1. LiSrAlF6 (P-31c): vdW-DF3-opt2 E_f -3.74 eV/atom